diamond cubic silicon (No. 227), substitutional Al dopant adjacent to a substitutional As dopant (Al_Si–As_Si); r2SCAN; lowest energy found relative to the nearest pair (charge 0, 3.85 Å apart): 0.51 eV; lowest energy found relative to the nearest pair (charge 0, 4.52 Å apart): 0.56 eV; lowest energy found relative to the nearest pair (charge 0, 5.45 Å apart): 0.59 eV